Q: What does r²SCAN give for B₅P₄Sb [Imm2]?
A: The lowest optical phonon at the zone centre (negative if imaginary) is 149.7 cm⁻¹.

Q: What does r2SCAN+rVV10 give for rock-salt NbN(100)/YF₃(010)?
A: The shortest distance across is 2.32 Å and the interface dipole is 0.09 eV.

Task: estimate the r2SCAN+rVV10 with HSE06 band edges result for Al_{Zn} in CsTbZnSe₃ [Cmcm] (remark: further charges may be stable; 4f levels left out).
Answer: transition level above valence band (+1/-1) 2.83 eV and transition level below conduction band (+1/-1) 0.15 eV

Task: estimate the r²SCAN result for ScCoBN [P4/nmm].
Answer: field gradient Vzz (N) -0.67 ×10²¹ V/m², field gradient's asymmetry (N) 0.00, quadrupole coupling size (N) 0.329 MHz and highest NQR line (N) 0.247 MHz

Q: What does r²SCAN give for BiZn₂SbO₆ [R3] (at 300 K)?
A: The median free path (heat carriers) is 18 nm, the median speed (heat carriers) is 2.3 km/s and the median lifetime (heat carriers) is 6.9 ps.

Q: What does r2SCAN shifted to the HSE06 gap give for double perovskite Cs2AgInF6 [Fm-3m]?
A: The refractive index at long wavelengths is 1.57, the electronic permittivity is 2.45, the refractive index at 589 nm is 1.58, the Abbe number is 62, the onset of direct absorption at 1 per μm is 5.03 eV and the calculated onset above band gap is 0.89 eV.

Q: What does r²SCAN give for Ba₆SrCa₂Al₆O₁₈ [R3̄m]?
A: The density is 4.55 g/cm³, the energy above competing phases is 16 meV/atom and the cohesive energy is 5.95 eV/atom.

Task: estimate the r²SCAN result for C14 TiZn₂.
Answer: log moment slope with log volume 0.68 and hydrostatic bulk modulus 118 GPa

Q: What does r²SCAN give for Ca4GeSi [R-3m] (at 300 K)?
A: The median free path (heat carriers) is 21 nm, the median speed (heat carriers) is 3.1 km/s and the median lifetime (heat carriers) is 7.0 ps.

Task: estimate the r²SCAN result for V₂GaC [R3m].
Answer: interband ε2 (3 eV) 17 and interband ε2 (5 eV) 16

Task: estimate the HSE result for Cs₂BaSrTe₂F₂ [P4mm] (at 6 GPa).
Answer: calculated smallest direct gap 1.831 eV

Q: What does r2SCAN+U give for CoTeO₄ [P2₁/c] (at 300 K)?
A: The median free path (heat carriers) is 48 nm, the median speed (heat carriers) is 3.6 km/s and the median lifetime (heat carriers) is 13 ps.

Q: What does r2SCAN shifted to the HSE06 gap + spin-orbit coupling give for Pb₃(AsO₄)₂ [R3̄m]?
A: The refractive index at long wavelengths is 2.18, the electronic permittivity is 4.75, the refractive index at 589 nm is 2.26, the birefringence at long wavelengths is 0.051, the birefringence at 589 nm is 0.056 and the Abbe number is 21.
Experimentally, Pb3(AsO4)2 (P21/c) has a refractive index of 2.14 (at 589 nm).

Q: What does r²SCAN give for BiMg₂IrO₈ [Cmmm] (at 600 K)?
A: The lattice thermal conductivity within one 100 nm grain (a) is 3.6 W/(m K), the lattice thermal conductivity within one 100 nm grain (b) is 2.8 W/(m K) and the lattice thermal conductivity within one 100 nm grain (c) is 6.1 W/(m K).

Q: What does r²SCAN give for CaAu₁₀Sn [Pmmm]?
A: The electrons per atom (filled shells, Au 5d) is 9.8, the band centre from the Fermi level (filled shells, Au 5d) is -4.44 eV, the electrons per atom (filled shells, Sn 5s) is 1.9, the band centre from the Fermi level (filled shells, Sn 5s) is -6.61 eV, the electrons per atom (filled shells, Sn 5p) is 2.4 and the band centre from the Fermi level (filled shells, Sn 5p) is -2.97 eV.

Task: estimate the r²SCAN result for Ag₂RuF₆ [P4₂/mnm].
Answer: energy above hull 0.0 meV/atom, cohesive energy 3.59 eV/atom and density 5.10 g/cm³

Task: estimate the r²SCAN result for CsTlO2 [R-3m].
Answer: vibrational free energy (50 K) 36 meV/atom, vibrational free energy (100 K) 31 meV/atom, vibrational free energy (200 K) 11 meV/atom, vibrational free energy (298 K) -19 meV/atom, vibrational free energy (600 K) -152 meV/atom and vibrational free energy (1000 K) -387 meV/atom

Task: estimate the r²SCAN result for MgTi₄Zn₅ [P4/mmm].
Answer: elastic constant (C11) 179 GPa, elastic constant (C12) 43.2 GPa, elastic constant (C13) 81.5 GPa, elastic constant (C33) 139 GPa, elastic constant (C44) 101 GPa and elastic constant (C66) 46.9 GPa

Task: estimate the r²SCAN result for CuNiS₂ [Cmc2₁].
Answer: states at the Fermi level per eV per atom of its element (Cu 3d) 0.058, states at the Fermi level per eV per atom of its element (Ni 3d) 0.24 and states at the Fermi level per eV per atom of its element (S 3p) 0.10

Q: What does r2SCAN+rVV10 give for ilmenite-type TiSnO₃ [R3̄]?
A: The mean phonon frequency (Ti) is 300 cm-1, the mean phonon frequency (Sn) is 132 cm-1 and the mean phonon frequency (O) is 427 cm-1.

Task: estimate the r2SCAN+rVV10 result for Ag₂SO₄(011)/Bi₂S₃(100).
Answer: work of separation 0.68 J/m², shortest distance across 2.53 Å and interface dipole 0.77 eV

Task: estimate the r2SCAN+rVV10 result for Y₆Si₂Te₃S [C2/m].
Answer: permittivity at 633 nm (ε1) 4.9 and permittivity at 633 nm (ε2) 10

Q: What does r²SCAN give for Ti₈C₂N [C2/m]?
A: The mean interband ε2 from 800 to 2500 nm is 33.

Task: estimate the DD-r2SCANH with spin-orbit coupling result for ZrTiS₆ [Pm].
Answer: calculated band gap 1.61 eV